Simulation summary

rhombohedral VMoF6 [#148] | r2SCAN+U | unit cell volume (hexagonal axes): 316.8 Å³ | number of formula units Z: 3 | volume per atom: 13.20 Å³
hexagonal MnCo [#187] | DFT-r2SCAN | unit cell volume (Z = 1): 20.19 Å³
monoclinic Co2P4O13 [#11] | r2SCAN+U | unit cell volume (Z = 2): 448.8 Å³
monoclinic MgHg2S3 [#9] | DFT-HSE06 | unit cell volume: 594.8 Å³ | number of formula units Z: 4
fcc scandium | DFT (LDA) | unit cell volume: 89.51 Å³ | number of atoms in the cell: 4
orthorhombic RbMnTiF7 [#63] | PBE+U | unit cell volume: 585.2 Å³ | number of atoms in the cell: 40
hexagonal CdSiN2 [#187] | PBE+D3(BJ) (remark: doubtful) | unit cell volume: 56.71 Å³ | number of formula units Z: 1
orthorhombic LaIrNi [#74] | HSEsol | unit cell volume (Z = 4): 203.6 Å³ | volume per atom: 16.97 Å³
monoclinic RuNiSi2 [#4] | MACE-MPA-0 (machine-learned potential) | unit cell volume (Z = 2): 97.38 Å³ | volume per atom: 12.17 Å³
trigonal Ga3As2Sb [#156] | PET-OMat-S (machine-learned potential) | unit cell volume (Z = 1): 155.2 Å³
orthorhombic BaSrCuAs2 [#36] | DFT-r2SCAN (remark: doubtful: it relaxed to a cell whose proportions differ from the given one's by over 8%) | unit cell volume: 584.3 Å³ | number of atoms in the cell: 20 | volume per atom: 29.22 Å³
Ti5Ni3Si8 [Pm] | DFT-PBEsol | unit cell volume: 214.4 Å³ | number of atoms in the cell: 16
orthorhombic BaAc2O4 [#62] | DFT-r2SCAN | unit cell volume (28 atoms): 540.1 Å³
tetragonal Li5Mn6N6 [#139] | DFT-r2SCAN | unit cell volume: 389.6 Å³ | number of formula units Z: 2 | volume per atom: 11.46 Å³
Sr2CaIrO6 [P21/c] | DFT-r2SCAN | unit cell volume: 275.2 Å³ | number of formula units Z: 2
orthorhombic Sc11Zn4Al9 [#65] | DFT-r2SCAN | unit cell volume (Z = 2): 901.9 Å³